{"compound": "monoclinic Ti₅O₂", "space_group": "C2/m", "system": "start: HSE06", "method": "G0W0@HSE06 with spin-orbit coupling", "G₀W₀ margin of the topological class [eV]": 0.04, "E_inv (G0W0, negative for inverted bands) [eV]": -0.10}
{"compound": "trigonal Ge₂Sb₂Te₂Se₃", "space_group": "P-3m1", "system": "start: HSE06", "method": "G0W0@HSE06 with spin-orbit coupling", "G₀W₀ margin of the topological class [eV]": 0.18, "E_inv (G0W0, negative for inverted bands) [eV]": 0.18}
{"compound": "Sb2PoTe2", "space_group": "R-3m", "system": "start: HSE06", "method": "G0W0@HSE06 with spin-orbit coupling", "G₀W₀ margin of the topological class [eV]": 0.26, "E_inv (G0W0, negative for inverted bands) [eV]": -0.26, "lasting inversion energy E_inv at the G_0W_0 level [eV]": -0.26}